formula & symmetry & system & method & remark & result \\
\hline
Cu3Au(111) on Mo-ended SrMoO3(001) (cubic perovskite structure) & - & - & r²SCAN+rVV10 & - & work of separation 1.56 J/m²; work of adhesion (at most twice the metal's surface energy) 1.56 J/m²; contact angle 92 degrees; spacing 2.32 Å \\
PbCdEu & #186 & - & r²SCAN & - & theoretical band gap with spin-orbit coupling 0.00 eV \\
amorphous N55Si45 at 2.443 g/cm³ & - & - & r²SCAN+rVV10 & a learned potential made the glass & Young's modulus 175.610 GPa; mean bond length 1.787 Å; formation energy -0.912 eV/atom; pressure -7.234 GPa \\
Sn$_2$Ba$_3$N$_2$ & #11 & - & r²SCAN+rVV10 & - & absorption of a small sphere in water (400 to 700 nm) 12 μm²/μm³; absorption of a small sphere in water (700 to 1350 nm) 4.4 μm²/μm³ \\
RhNaSe$_2$ & #166 & - & PET-MAD-S 1.6 (machine-learned potential) & - & lowest optical phonon at the zone centre (negative if imaginary) 127.3 cm⁻¹ \\
InHf$_3$ & #221 & - & r²SCAN & - & elastic constant (C11) 170 GPa; elastic constant (C12) 79.6 GPa; elastic constant (C44) 87.5 GPa \\
VMgCuO$_4$ & #63 & magnesium-on-copper antisite (Mg$_{Cu}$), under the most favorable growth conditions for the defect & r²SCAN with HSE06 band edges & further charges may be stable & formation energy with Fermi level at valence band top (charge +1) -0.24 eV; formation energy with Fermi level at valence band top (charge 0) 1.49 eV \\
Al$_2$Nb$_3$ (221) & #127 & - & r²SCAN & perhaps lowered by a distortion & surface energy 2.47 J/m² \\
Sn$_2$O$_3$ & #148 & - & Boltzmann equation in r²SCAN+rVV10 & - & share of the lattice thermal conductivity that is tunnelling between modes at 300 K by the Boltzmann equation in r2SCAN 1.02 %; mean width of the phonons, as a share of their frequency, at 300 K by the Boltzmann equation in r2SCAN 1.07 %; mean lattice thermal conductivity in r2SCAN (with dispersion forces for layers and chains) at 300 K 19.6 W/(m K) \\
PtMg$_3$Ca & #11 & - & r²SCAN & - & nearest neighbours (Mg–Pt) 2.66 Å; nearest neighbours (Ca–Pt) 2.94 Å \\
CaMg2Pt3 & P4/mmm & - & r²SCAN & - & lowest optical phonon at the zone centre (negative if imaginary) 62.75 cm⁻¹ \\
PtTa$_4$C$_2$ & #63 & - & r²SCAN & - & reflectance (450 nm) 47 %; reflectance (550 nm) 53 %; reflectance (633 nm) 56 %; reflectance (650 nm) 57 % \\